Computed values

When calcium magnesium zinc selenide (CaMgZn₂Se₄) (space group Amm2, no. 38) is calculated with WC, the volume of the unit cell is 446.8 Å³ and the number of atoms in the cell is 16.

When Li₂Ag₈Pb₅Mg₅S₂₀ (space group I4̄, no. 82) is calculated with r2SCAN meta-GGA, the volume of the unit cell is 1588 Å³ and the number of atoms in the cell is 80.